PET-OMAD-S (machine-learned potential) gives trigonal LiCu₂ (P-3m1) a unit cell volume of 35.46 Å³ and a number of atoms in the cell of 3.